{"compound": "MnPtSi", "space_group": "Pnma, No. 62", "method": "r2SCAN", "unit cell volume [Å³]": 173.8, "number of formula units Z": 4, "volume per atom [Å³]": 14.48}